Simulation summary

* sodium aluminum phosphide (NaAl2P) (space group P6_222): PBE conventional cell volume 255.7 Å³, number of formula units Z 3
* BaMg4SiAs2 (space group P6_3/mmc): r²SCAN+rVV10 volume of the unit cell 393.1 Å³, number of atoms in the cell 16
* calcium yttrium nickel silicide (CaYNi2Si4) (space group Amm2): r2SCAN unit cell volume 262.4 Å³, number of atoms in the cell 16
* scheelite LiYF4: PBEsol unit-cell volume (24 atoms) 283.6 Å³
* barium copper lead oxide (BaCuPbO4) (space group I4mm): SevenNet-l3i5 (machine-learned potential) conventional cell volume (Z = 2) 207.1 Å³, volume per atom 14.79 Å³
* lutetium scandium arsenide (LuScAs2) (space group R-3m): r2SCAN cell volume (hexagonal axes, Z = 3) 260.0 Å³
* lithium niobium bismuth oxide (Li2NbBiO6) (space group R-3): PBEsol cell volume V (hexagonal axes) 336.1 Å³, number of formula units Z 3
* HgSc4As4S (space group R3m): PBEsol cell volume (hexagonal axes) 814.7 Å³, number of atoms in the cell 30, volume per atom 27.16 Å³
* VMoO5 (space group P4/n): r²SCAN+rVV10 unit-cell volume 178.4 Å³, number of formula units Z 2, volume per atom 12.74 Å³
* CsCO2N4 (space group P-1): r2SCAN volume of the unit cell 245.0 Å³, number of atoms in the cell 16, volume per atom 15.31 Å³
* cesium lithium zinc fluoride (CsLiZnF6) (space group P312): HSE06 volume of the conventional unit cell 152.9 Å³, number of formula units Z 1
* Sc2GeO5 (space group C2/c): PET-OMat-S (machine-learned potential) conventional cell volume (Z = 12) 1254 Å³
* calcium lead telluride (CaPbTe2) (space group P4/mmm): PET-MAD-S 1.6 (machine-learned potential) volume of the unit cell (4 atoms) 135.0 Å³
* Tl3TbEr2Se6 (space group C2/m): r²SCAN+rVV10 volume of the conventional unit cell 675.6 Å³, number of atoms in the cell 24
* Cs10Cu9Br6Cl14 (space group P-1): r2SCAN volume of the conventional unit cell (39 atoms) 1385 Å³, volume per atom 35.52 Å³
* FeAu5 (space group C2/m): r2SCAN unit cell volume (Z = 2) 202.5 Å³
* barium zinc silicide (BaZn3Si) (space group I4mm): PET-MAD-S 1.6 (machine-learned potential) cell volume 207.9 Å³, number of formula units Z 2
* K8SeS3 (space group Pm-3m): PET-OMAD-S (machine-learned potential) cell volume 405.7 Å³, number of formula units Z 1, volume per atom 33.81 Å³
* InGaB2N4 (space group Amm2): PBEsol volume of the unit cell 147.1 Å³, number of formula units Z 2
* lead zinc selenide (Pb3ZnSe4) (space group P-43m): vdW-DF-C09 unit cell volume (8 atoms) 281.6 Å³
* SrFeAsO (space group P21/m): r2SCAN cell volume V 816.5 Å³, number of formula units Z 12
* manganese iron titanium oxide (MnFeTi2O6) (space group R3): PBEsol (remark: not the ground state) cell volume V (hexagonal axes, 30 atoms) 309.7 Å³
* AlIn5Ga2Te4Se4 (space group Pm): rev-vdW-DF2 unit cell volume (16 atoms) 494.2 Å³, volume per atom 30.89 Å³
* Ti2NbCN2 (space group P-3m1): PBE conventional cell volume 61.11 Å³, number of atoms in the cell 6
* C7H3NF2 (space group P-1): r²SCAN+rVV10 conventional cell volume 282.9 Å³, number of atoms in the cell 26, volume per atom 10.88 Å³
* indium gallium antimonide (InGa6Sb7) (space group R3m): PET-OMat-S (machine-learned potential) volume of the unit cell (hexagonal axes, 42 atoms) 1299 Å³
* Y4As2PSb (space group Cmmm): PBEsol unit-cell volume (16 atoms) 390.1 Å³
* europium rhenium aluminum carbide (EuRe2AlC) (space group Cmcm): PBE+U cell volume V (Z = 4) 339.2 Å³
* Y2InCu3O6 (space group C2/m): PBEsol unit cell volume 351.4 Å³, number of atoms in the cell 24, volume per atom 14.64 Å³
* barium magnesium arsenide (Ba3Mg2As4) (space group C2/m): rev-vdW-DF2 (remark: doubtful: the cell isn't fully relaxed) unit-cell volume 544.7 Å³, number of formula units Z 2
* yttrium niobium oxide (YNbO4) (space group P4/nbm): PBEsol unit-cell volume (Z = 2) 143.1 Å³
* B20 RhGe (space group P2_13): r2SCAN cell volume V 118.1 Å³, number of atoms in the cell 8